Simulation summary

monoclinic Sr2Ru2Si2C in C2/m by r2SCAN meta-GGA -> elastic constant (C46) 2.3 GPa
monoclinic Mo2Sb3 in C2/m by r2SCAN meta-GGA -> elastic constant (C11) 190 GPa, elastic constant (C12) 76.4 GPa, elastic constant (C13) 56.0 GPa, elastic constant (C22) 177 GPa, elastic constant (C23) 62.8 GPa, elastic constant (C33) 250 GPa
triclinic C16H10BrNO2 in P-1 by r2SCAN+rVV10 -> elastic constant (C44) 2.9 GPa, elastic constant (C55) 4.3 GPa, elastic constant (C66) 8.4 GPa, elastic constant (C14) -2.1 GPa, elastic constant (C15) -2.3 GPa, elastic constant (C16) 3.0 GPa
ZnNiPtO4 in Imma by r2SCAN+U -> elastic constant (C11) 233 GPa, elastic constant (C12) 119 GPa, elastic constant (C13) 139 GPa, elastic constant (C22) 340 GPa, elastic constant (C23) 148 GPa, elastic constant (C33) 233 GPa
Zr2Te4O11Cl2 in P-1 by r2SCAN+rVV10 -> elastic constant (C24) 8.6 GPa, elastic constant (C25) 7.6 GPa, elastic constant (C26) -0.8 GPa, elastic constant (C34) 10.4 GPa, elastic constant (C35) 1.4 GPa, elastic constant (C36) -1.8 GPa
monoclinic CaLaGa3S7 in P2_1 by r2SCAN meta-GGA -> elastic constant (C44) 29.5 GPa, elastic constant (C55) 20.3 GPa, elastic constant (C66) 13.5 GPa, elastic constant (C15) 0.6 GPa, elastic constant (C25) 3.3 GPa, elastic constant (C35) 1.0 GPa
triclinic PdC10N2H10Cl2 in P-1 by r2SCAN+rVV10 -> elastic constant (C24) 0.7 GPa, elastic constant (C25) -3.1 GPa, elastic constant (C26) -5.7 GPa, elastic constant (C34) 0.6 GPa, elastic constant (C35) -1.5 GPa, elastic constant (C36) 0.7 GPa
hexagonal SrCuP in P6_3/mmc by r2SCAN meta-GGA -> elastic constant (C11) 166 GPa, elastic constant (C12) 35.7 GPa, elastic constant (C13) 36.7 GPa, elastic constant (C33) 111 GPa, elastic constant (C44) 44.4 GPa